{"compound": "ThBi2", "space_group": "No. 129", "method": "PBEsol", "maximum-to-minimum directional resistivity ratio": 2.39, "phonon-limited resistivity along the most conductive direction at 300 K [μΩ-cm]": 13.79, "electrical resistivity of a square nanowire 8 nm wide at 300 K [μΩ-cm]": 38.3}